Calculations on the silicon-hydrogen pair (Si_B–Hᵢ) in cubic BN with r2SCAN yield a binding energy ((Si_B-Hᵢ)[2+] from Si_B[+] + Hᵢ[+], > 0 is attractive) of -0.66 eV and a binding energy ((Si_B-Hᵢ)[0] from Si_B[+] + Hᵢ[-], > 0 is attractive) of 2.22 eV. Calculations on Al on Mg's site next to N on O's site in MgO [Fm-3m] with HSE06 yield a binding energy ((Al_Mg-N_O)[2+] from Al_Mg[+] + N_O[+], > 0 is attractive) of -0.32 eV, a binding energy ((Al_Mg-N_O)[+] from Al_Mg[+] + N_O[0], > 0 is attractive) of 0.21 eV and a binding energy ((Al_Mg-N_O)[0] from Al_Mg[+] + N_O[-], > 0 is attractive) of 0.88 eV. With HSE06, we obtain for Be on Si's site next to Mg on Si's site in 4H-SiC [P63mc] (remark: Be_Si–Mg_Si(-4) may not be converged) a binding energy (Fermi level at the conduction band minimum, > 0 is attractive) of -1.85 eV. Calculations on the sulfur-nickel pair (S_Si–Niᵢ) in diamond cubic Si [Fd3̄m, #227] with HSE06 (remark: S_Si–Ni_i(-1) has rearranged away from the named sites) yield a binding energy (Fermi level at the conduction band minimum, > 0 is attractive) of 0.72 eV. With r2SCAN, we obtain for the aluminum-yttrium pair (Al_Hf–Y_Zr) in HfZrO₄ [Pc, #7] (an ordered alloy) (remark: the host may rearrange around Al_Hf–Y_Zr(0)) a binding energy ((Al_Hf-Y_Zr)[0] from Al_Hf[0] + Y_Zr[0], > 0 is attractive) of 0.80 eV. Calculations on the iron-oxygen pair (Fe_Ga–O_N) in wurtzite GaN [P6₃mc, #186] with HSE06 yield a binding energy ((Fe_Ga-O_N)[+] from Fe_Ga[0] + O_N[+], > 0 is attractive) of 0.09 eV and a binding energy ((Fe_Ga-O_N)[0] from Fe_Ga[-] + O_N[+], > 0 is attractive) of 0.91 eV. Calculations on the beryllium-phosphorus pair (Be_In–P_In) in zinc-blende InP [F4̄3m, #216] with r2SCAN yield a binding energy ((Be_In-P_In)[+] from Be_In[-] + P_In[2+], > 0 is attractive) of 0.47 eV, a binding energy ((Be_In-P_In)[0] from Be_In[-] + P_In[+], > 0 is attractive) of 0.33 eV and a binding energy ((Be_In-P_In)[-] from Be_In[-] + P_In[0], > 0 is attractive) of 0.14 eV. Calculations on the carbon-sulfur pair (C_O–S_O) in beta-Ga₂O₃ [C2/m, #12] with HSE06 yield a binding energy ((C_O-S_O)[0] from C_O[0] + S_O[0], > 0 is attractive) of 1.29 eV. Calculations on the tantalum-nitrogen pair (Ta_Hf–Nᵢ) in monoclinic HfO₂ with r2SCAN (remark: Ta_Hf–N_i can rearrange into a lower defect; N_i(-3) can rearrange into a lower defect; the host may rearrange around N_i(-3); N_i can rearrange into a lower defect) yield a binding energy ((Ta_Hf-Nᵢ)[3-] from Ta_Hf[0] + Nᵢ[3-], > 0 is attractive) of 0.36 eV and a binding energy ((Ta_Hf-Nᵢ)[4-] from Ta_Hf[-] + Nᵢ[3-], > 0 is attractive) of -0.11 eV.